| Compound | Space group | Functional | Unit cell volume (16 atoms) [Å³] |
|---|---|---|---|
| Cd3WN4 | I-42m | r²SCAN | 244.0 |